r²SCAN predicts that C2KO6Pb (C2/c) has a states at Fermi level with spin-orbit coupling of 0.23 per eV per atom.